Crystal	Symmetry	System	Functional	Remark	Result	experiment
TaMoC	No. 129	-	r2SCAN meta-GGA	-	density of states at the Fermi level 0.56 per eV per atom	-
Ga<sub>9</sub>As<sub>8</sub>N	No. 1	-	r2SCAN meta-GGA	-	formation enthalpy -0.39 eV per atom	-
Zr4SbAsP2	P-6m2	-	r2SCAN meta-GGA	-	atomic volume 20.4 A^3/atom	-
Na<sub>2</sub>Ti<sub>2</sub>As<sub>2</sub>O	No. 139	-	optB88-vdW	-	formation enthalpy -1.37 eV per atom	-
BaP<sub>4</sub>Te<sub>2</sub>	No. 62	O<sub>P</sub> defect, site 4c at 0.1 0.25 0.67	r²SCAN+rVV10 with HSE06 band edges	further charges may be stable	(+1/-1) charge transition level above the VBM 0.71 eV; (+1/-1) charge transition level below the CBM 1.00 eV	-
RuCo<sub>4</sub>Al<sub>5</sub> (110)	No. 123	8.1 Å film	DFT (PBEsol)	-	surface energy γ 2.46 J/m2	-
MgAg<sub>2</sub>GeS<sub>4</sub> (100)	No. 82	11.3 Å film	r²SCAN+rVV10	-	E<sub>vac</sub> − E<sub>VBM</sub> 6.30 eV	-
V<sub>2</sub>MnCo<sub>3</sub>Ga<sub>2</sub>	No. 224	-	r2SCAN meta-GGA	-	highest-frequency Ga NQR line 3.94 MHz	-
hedenbergite (CaFeSi<sub>2</sub>O<sub>6</sub>)	-	-	r²SCAN+U, with HSE06's ε∞	-	static ε<sub>r</sub> 9.1	static permittivity 8.99 (hedenbergite, diopside type)
TiO2	P-31m	-	HSE06 hybrid DFT	-	computed E<sub>g</sub> 3.45 eV	TiO2 (anatase, I41/amd): band gap 3.2 eV (bulk value)
Co3Ni	I4/mmm	-	PBEsol+SOC	-	magnetic moment 1.38 μB/atom	-
Rb<sub>2</sub>TiSi<sub>6</sub>O<sub>15</sub>	No. 9	-	r2SCAN meta-GGA	-	main Raman peak position 181 1/cm; Raman peak area percent (strongest line) 8; absolute Raman efficiency of the dominant peak 13 ×10⁻⁹ per cm per sr; total Raman scattering efficiency S 160 ×10⁻⁹ per cm per sr; mean ε<sub>∞</sub> 2.64	-
CrNbSe<sub>5</sub>	No. 11	-	r²SCAN+rVV10	-	formation enthalpy -0.77 eV per atom	-
Ba<sub>3</sub>TiTa<sub>4</sub>O<sub>15</sub>	No. 127	-	r2SCAN meta-GGA	-	conduction-band effective mass 0.89 m0	-
GaSnO<sub>2</sub>F	No. 99	-	r2SCAN meta-GGA	-	energy above hull (E<sub>hull</sub>) 85 meV/atom; cohesive energy per atom 4.49 eV per atom; volumetric mass density 5.79 g/cm^3; formation energy with SOC -1.956 eV per atom	-
Mg3ZnO4	P-43m	Al on Zn's site	HSE06 hybrid DFT	further charges may be stable	(+1/0) charge transition level above the VBM 4.33 eV; donor ionization energy (+1/0) 0.12 eV	-